First-principles data

## triclinic Ca₅Bi₃Ti₃Ta₅O₂₈ in P1
DFT (r2SCAN) results
volume: 12.8 Å³/atom

## monoclinic MoIr₃Co₂ in C2/m
DFT-PBEsol results
volume: 13.1 Å³/atom